CsCu2Cl3 (Cmcm, #63)
functional: r²SCAN+rVV10
unit cell volume: 592.8 Å³
number of atoms in the cell: 24